Calculated properties

crystal & space group & theory & remark & result \\
\hline
rhombohedral FrK2Cu3Sb2 & R-3m & GGA-PBEsol & - & cell volume V (hexagonal axes, 24 atoms) 700.8 Å³ \\
monoclinic TiMoN2O2 & C2/m & GGA-PBEsol & - & cell volume V (Z = 4) 297.6 Å³ \\
VTa2Si2 & P4/mbm & GGA-PBEsol & - & cell volume V 146.7 Å³; number of formula units Z 2; volume per atom 14.67 Å³ \\
orthorhombic InPd4Sb3 & Imm2 & r2SCAN meta-GGA & - & cell volume V (Z = 2) 325.9 Å³ \\
tetragonal aluminium arsenate (AlAsO4) & I41md & GGA-PBE & - & cell volume V 224.4 Å³; number of atoms in the cell 24 \\
AlB2-type chromium diboride & P6/mmm & SCAN & - & cell volume V (3 atoms) 23.50 Å³; volume per atom 7.832 Å³ \\
sphalerite-type cadmium(II) selenide & - & GGA-PBEsol & - & cell volume V 225.0 Å³; number of formula units Z 4 \\
trigonal Nb2Ru & P-3m1 & HSE06 hybrid DFT & - & cell volume V (6 atoms) 96.69 Å³ \\
orthorhombic Pt2Pd2Zn & Immm & PET-OMat-S (machine-learned potential) & - & cell volume V 151.4 Å³; number of formula units Z 2 \\
orthorhombic Pd2Se3 & Pmmn & optB86b-vdW & - & cell volume V (10 atoms) 236.7 Å³ \\
CuSiP2 & I-42d & GGA-PBEsol & - & cell volume V (Z = 4) 280.0 Å³ \\
trigonal SrCu6 & P-31m & r2SCAN meta-GGA & - & cell volume V 119.1 Å³; number of formula units Z 1 \\
NH4H & F-43m & r2SCAN meta-GGA & - & cell volume V 223.9 Å³; number of formula units Z 4 \\
cochromite (cobalt(II) chromite) & - & GGA-PBE & - & cell volume V (56 atoms) 581.3 Å³ \\
trigonal Mg2Cl3Br & P3m1 & PBE+D3(BJ) & - & cell volume V 138.4 Å³; number of formula units Z 1; volume per atom 23.06 Å³ \\
orthorhombic Mn2TiS4 & Imma & r2SCAN meta-GGA & - & cell volume V 542.6 Å³; number of atoms in the cell 28 \\
tetragonal WSO6 & P4/mmm & PET-OMat-S (machine-learned potential) & - & cell volume V 100.7 Å³; number of formula units Z 1 \\
rhombohedral Zr5As2Te4 & R-3m & r2SCAN+D4 & - & cell volume V (hexagonal axes) 810.8 Å³; number of atoms in the cell 33 \\
hexagonal ZrWN2 & P-6 & MACE-MPA-0 (machine-learned potential) & - & cell volume V (12 atoms) 139.5 Å³ \\
triclinic V5O12 & P1 & r2SCAN+U & - & cell volume V 186.5 Å³; number of formula units Z 1 \\
tetragonal Nb10ZnAl4 & I4/m & r2SCAN meta-GGA & - & cell volume V 519.6 Å³; number of atoms in the cell 30 \\
hcp Pt & P63/mmc & EAM (force field) & - & cell volume V 30.15 Å³; number of atoms in the cell 2; volume per atom 15.07 Å³ \\
SrTe2 & I4/mcm & r2SCAN+rVV10 & - & cell volume V (Z = 4) 413.5 Å³ \\
rhombohedral KScO2 & R-3m & r2SCAN meta-GGA & - & cell volume V (hexagonal axes, Z = 3) 163.8 Å³ \\
tetragonal NH4BI4 & I41/a & r2SCAN meta-GGA & - & cell volume V 1001 Å³; number of formula units Z 4 \\
monoclinic TaNi6Cu5 & P2/m & r2SCAN meta-GGA & - & cell volume V (Z = 1) 136.8 Å³ \\
tetragonal NiVGe & I4/mmm & SevenNet-l3i5 (machine-learned potential) & - & cell volume V (12 atoms) 160.9 Å³ \\
monoclinic FeCoSb4 & P2/m & PET-OMat-S (machine-learned potential) & - & cell volume V (6 atoms) 122.1 Å³ \\
rhombohedral Ga3N2P & R32 & rVV10 & - & cell volume V (hexagonal axes) 721.5 Å³; number of atoms in the cell 36 \\
monoclinic CuTe2Cl & P21/c & PET-OMAD-S+D3(BJ) (machine-learned potential) & doubtful: it relaxed to a cell whose proportions differ from the given one's by over 8% & cell volume V (Z = 4) 373.8 Å³ \\
cubic V7Rh & Im-3m & r2SCAN meta-GGA & - & cell volume V 210.9 Å³; number of formula units Z 2 \\
trigonal LiSbO2 & P3m1 & SevenNet-0+D3(BJ) (machine-learned potential) & - & cell volume V 57.44 Å³; number of atoms in the cell 4 \\